r2SCAN predicts that Nb$_4$InC$_2$ (space group Cmcm, no. 63) has a unit-cell volume (Z = 4) of 417.5 Å³. r2SCAN+rVV10 gives La$_2$Bi$_4$O$_9$ (space group C2, no. 5) a unit-cell volume (30 atoms) of 497.4 Å³. HSEsol gives Cs$_7$LiPt$_4$Br$_8$Cl$_{16}$ (space group P2, no. 3) a unit-cell volume of 1113 Å³ and a number of atoms in the cell of 36. HSE06 gives Zn$_2$SnGeP$_4$ (space group I-4, no. 82) a unit-cell volume of 342.5 Å³, a number of formula units Z of 2 and a volume per atom of 21.41 Å³. r2SCAN predicts that Sc$_3$InS$_6$ (space group Cmc2$_1$, no. 36) has a unit-cell volume (40 atoms) of 827.7 Å³. r2SCAN predicts that TaNb$_2$Si$_4$Ge$_2$ (space group P1, no. 1) has a unit-cell volume of 135.3 Å³, a number of formula units Z of 1 and a volume per atom of 15.04 Å³. r2SCAN predicts that CaY$_2$Ga$_9$ (space group P4/mmm, no. 123) has a unit-cell volume (Z = 1) of 232.0 Å³. r2SCAN predicts that Sr2LaO3 (space group I4/mmm) has a unit-cell volume (Z = 2) of 204.8 Å³. r2SCAN gives Pt$_2$Al$_2$Sn (space group P6$_3$/mmc, no. 194) a unit-cell volume (10 atoms) of 183.9 Å³ and a volume per atom of 18.39 Å³. r2SCAN predicts that LaIrSn$_3$ (space group I4mm, no. 107) has a unit-cell volume (10 atoms) of 252.6 Å³. HSE06 predicts that KCd$_2$Zn$_2$As$_3$ (space group R-3m, no. 166) has a unit-cell volume (hexagonal axes) of 594.5 Å³, a number of atoms in the cell of 24 and a volume per atom of 24.77 Å³. r2SCAN predicts that K$_6$NaCaSc(CN$_2$)$_6$ (space group P2/m, no. 10) has a unit-cell volume (27 atoms) of 414.4 Å³.